First-principles data

PtZnAl<sub>2</sub> (Cmcm) was studied in DFT-r2SCAN, where its ρλ along the worst axis equals 19.2 ×10⁻¹⁶ Ω m².
Within DFT-r2SCAN, Si<sub>3</sub>Ge<sub>2</sub>Sn (I-4m2) (3 GPa) is found to have a softest optical mode frequency at q = 0 (negative if unstable) of 66.47 1/cm, an isotropic average of the lattice thermal conductivity tensor at 300 K of 30.34 W/m·K, a lattice thermal conductivity κ<sub>⊥</sub> (normal to c) at 300 K of 35.68 W/m·K and an isotropic average of the lattice thermal conductivity tensor at 300 K in the absence of isotopic disorder of 33.89 W/m·K.